Calculated properties

Q: What does r²SCAN+rVV10 give for the strontium calcium silver antimonide SrCaAg2Sb2 (P-3m1)?
A: The K/μ is 1.64, the speed of sound (longitudinal) is 3.92 km/s, the S-wave velocity VS is 2.27 km/s, the average speed of sound is 2.52 km/s, the ΘD is 251 K and the minimum phonon thermal conductivity is 0.53 W/(m K).

Q: What does r2SCAN meta-GGA give for the Fe-Rh-Pd-Pt compound FeRhPd2Pt2 (Pmc2_1) (remark: metallic, and in good metals electrons carry most of the heat)?
A: The K/μ is 2.53, the speed of sound (longitudinal) is 4.82 km/s, the S-wave velocity VS is 2.45 km/s, the average speed of sound is 2.75 km/s, the ΘD is 336 K and the minimum phonon thermal conductivity is 0.91 W/(m K).

Task: estimate the r2SCAN meta-GGA result for the Ca-Ag-Ga compound Ca2AgGa3 (Cm) (remark: metallic, and in good metals electrons carry most of the heat).
Answer: K/μ 1.62, speed of sound (longitudinal) 4.51 km/s, S-wave velocity VS 2.62 km/s, average speed of sound 2.91 km/s, ΘD 312 K and minimum phonon thermal conductivity 0.70 W/(m K)

Q: What does r2SCAN meta-GGA give for GdNbO4 (C2/c)?
A: The K/μ is 2.42, the speed of sound (longitudinal) is 5.70 km/s, the S-wave velocity VS is 2.94 km/s, the average speed of sound is 3.30 km/s, the ΘD is 421 K and the minimum phonon thermal conductivity is 1.2 W/(m K).